According to r2SCAN+rVV10, Rb2ScNpSe4 (P2/m) has a magnetic moment of 0.0 μB/atom.